Simulation summary

Q: What does HSE06 give for triclinic CuC6O6S2F4·6H2O (space group #2)?
A: The calculated least direct gap is 4.19 eV.

Task: estimate the r2SCAN+rVV10 result for tetragonal CrNi8 (space group #139).
Answer: volume 11 Å³/atom

Task: estimate the r2SCAN+rVV10 result for Ti5BeSb3 (space group P63/mcm) (no spin).
Answer: density 6.68 g/cm³, cohesive energy 4.68 eV/atom and states at Fermi level 0.436 per eV per atom

Task: estimate the PBEsol result for rhombohedral ordered InP0.8As0.2 (space group #160) (remark: doubtful).
Answer: lattice thermal conductivity along the c axis at 300 K 25.44 W/(m K)

Q: What does r2SCAN+rVV10 give for tetragonal AgCu2SbS4 (space group #82)?
A: The volume is 21 Å³/atom.

Q: What does r2SCAN+rVV10 give for a film of Ta2Ni(110) (I4/mcm) on WC(11-20) (P-6m2)?
A: The work of separation is 5.89 J/m², the shortest distance across is 2.25 Å and the contact potential is -0.829 eV.

Task: estimate the r2SCAN result for orthorhombic YAlO3 (space group #74).
Answer: elastic constant (C11) 402 GPa, elastic constant (C12) 105 GPa, elastic constant (C13) 104 GPa, elastic constant (C22) 321 GPa, elastic constant (C23) 144 GPa and elastic constant (C33) 455 GPa

Task: estimate the r2SCAN result for the (010) surface of Ag2Cr2GeS6 (space group C2/m) (ending in half a plane of GeS2 over AgCr).
Answer: moment within spheres of topmost atoms (Cr) 2.74 μB